Cu2GeSe3 (Cc), (110) surface, ending in Se over Cu and Se and, on the other side, ending in Cu over Se and Cu
functional: DFT (r2SCAN)
mean surface energy: 0.41 J/m²
mean tensile surface stress averaged over directions: 0.0 N/m

hexagonal-diamond Ge (P63/mmc), (10-11) surface, ending in Ge over Ge
functional: DFT (r2SCAN)
mean surface energy: 1.22 J/m²
mean tensile surface stress averaged over directions: 0.8 N/m
experiment: Ge (Fd-3m): surface energy = 1.06 J/m² ({111} implied)

Rh3W2Zn (001) (#123), Zn termination above Rh and, on the other side, Rh termination above W
functional: DFT (r2SCAN)
mean surface energy: 1.78 J/m²
mean tensile surface stress averaged over directions: 1.7 N/m

HfN2Zr (10-11) (#166), half a layer of N termination above Zr and, on the other side, half a layer of N termination above Hf
functional: DFT (r2SCAN)
mean surface energy: 2.28 J/m²
mean tensile surface stress averaged over directions: 1.1 N/m

NiTiVS4 (Imma), (110) surface, ending in Ni over TiVS4 and, on the other side, ending in TiVS4 over Ni
functional: DFT (r2SCAN)
mean surface energy: 0.53 J/m²
mean tensile surface stress averaged over directions: -0.2 N/m

Cr2GeS4 (Fd-3m), (100) surface, ending in half a plane of Ge over 2 S
functional: DFT (r2SCAN)
mean surface energy: 0.46 J/m²
mean tensile surface stress averaged over directions: 1.9 N/m

CsK2 (10-11) (#194), Cs termination above K and, on the other side, Cs termination above 2 K
functional: DFT (r2SCAN)
mean surface energy: 0.11 J/m²
mean tensile surface stress averaged over directions: 0.0 N/m

Rb2Gd4Cu4S9 (C2/m), (001) surface, ending in RbCuS over S and, on the other side, ending in S over Gd
functional: DFT (r2SCAN)
mean surface energy: 0.46 J/m²
mean tensile surface stress averaged over directions: 0.1 N/m

Sr2PdAuIn4 (Amm2), (001) surface, ending in half a plane of Sr over Sr, 2 In and Pd and, on the other side, ending in half a plane of Sr over 2 In and Au
functional: DFT (r2SCAN)
mean surface energy: 0.74 J/m²
mean tensile surface stress averaged over directions: 0.3 N/m

Pd3In7 (Im-3m), (100) surface, ending in 4 In over 2 In and, on the other side, ending in Pd over Pd4In4
functional: DFT (r2SCAN)
mean surface energy: 1.04 J/m²
mean tensile surface stress averaged over directions: 0.4 N/m

Al6AuCuLa2 (001) (#99), La termination above Al and, on the other side, Cu termination above 2 Al
functional: DFT (r2SCAN)
mean surface energy: 1.45 J/m²
mean tensile surface stress averaged over directions: 0.0 N/m

Ni3Se2Te2V (310) (#35), Se (out of TeSe) termination above Ni, Te (out of TeSe), NiV (out of Ni2V) and TeSe and, on the other side, Ni (out of Ni2V) termination above Se (out of TeSe), Te (out of TeSe) and Ni2V
functional: DFT (r2SCAN)
mean surface energy: 0.51 J/m²
mean tensile surface stress averaged over directions: -0.1 N/m

Al2C3Ti5 MAX phase (0001), Ti termination above C and, on the other side, Al termination above Ti and C
functional: DFT (r2SCAN)
mean surface energy: 2.10 J/m²
mean tensile surface stress averaged over directions: 1.3 N/m

CdCu2SSe3Si (001) (#8), half a layer of Cu termination above 2 Se and, on the other side, half a layer of Cu termination above Se
functional: DFT (r2SCAN)
mean surface energy: 0.31 J/m²
mean tensile surface stress averaged over directions: 0.1 N/m

omega-Zr (10-10) (#191), Zr termination above Zr
functional: DFT (r2SCAN)
mean surface energy: 2.05 J/m²
mean tensile surface stress averaged over directions: 1.4 N/m
experiment: Zr (α (hcp), P63/mmc): mean surface energy = 1.9 J/m²

Co2N (101) (#58), Co termination above N
functional: DFT (r2SCAN)
mean surface energy: 1.14 J/m²
mean tensile surface stress averaged over directions: 0.2 N/m

BaZrO3 (I4/mcm), (001) surface, ending in BaO over ZrO2 and, on the other side, ending in ZrO2 over BaO
functional: DFT (r2SCAN)
mean surface energy: 1.17 J/m²
filled surface states above valence top: 0.76 eV
mean tensile surface stress averaged over directions: 1.9 N/m

NiPt3Si4 (100) (#11), Si termination above Si and Ni2Pt2 and, on the other side, 2 Si termination above 4 Pt
functional: DFT (r2SCAN)
mean surface energy: 1.78 J/m²
mean tensile surface stress averaged over directions: 2.8 N/m

GaMn5Se8 (100) (#216), half a layer of Ga termination above Mn2Se2
functional: DFT (r2SCAN)
mean surface energy: 0.47 J/m²
mean tensile surface stress averaged over directions: 1.2 N/m

Al3CeNi2 (10-11) (#191), Ni termination above Al and, on the other side, CeAl2 termination above Ni
functional: DFT (r2SCAN)
mean surface energy: 1.79 J/m²
mean tensile surface stress averaged over directions: 1.0 N/m

O9TiV3 (110) (#15), O termination above O and O and, on the other side, O termination above V
functional: DFT (r2SCAN)
mean surface energy: 0.63 J/m²
mean tensile surface stress averaged over directions: 0.6 N/m

CaNbO3 (0001) (#161), Nb termination above 3 O and, on the other side, Ca termination above 3 O
functional: DFT (r2SCAN)
mean surface energy: 1.20 J/m²
mean tensile surface stress averaged over directions: -0.4 N/m

Ca5Si3 (112) (#140), 2 Ca termination above Ca and, on the other side, Ca termination above 2 Ca
functional: DFT (r2SCAN)
mean surface energy: 0.81 J/m²
mean tensile surface stress averaged over directions: 0.9 N/m

LaOs2Si2 (001) (#139), Si termination above 2 Os and, on the other side, La termination above Si
functional: DFT (r2SCAN)
mean surface energy: 1.51 J/m²
mean tensile surface stress averaged over directions: 0.4 N/m